Computed values

HgLiO₄P in P4̄2₁m, tetragonal / r²SCAN+rVV10 / rms vibrational amplitude of lithium in the c direction at 298 K: 0.116 angstrom / √⟨u_⊥c²⟩ of Li at 298 K: 0.115 angstrom / rms vibrational amplitude of mercury in the c direction at 298 K: 0.106 angstrom / √⟨u_⊥c²⟩ of Hg at 298 K: 0.095 angstrom / rms vibrational amplitude of phosphorus in the c direction at 298 K: 0.091 angstrom / √⟨u_⊥c²⟩ of P at 298 K: 0.082 angstrom
intermetallic Y<sub>2</sub>RuPt in P4/mmm, (001) surface plane, Pt termination above Y / r2SCAN / workfunction: 4.41 eV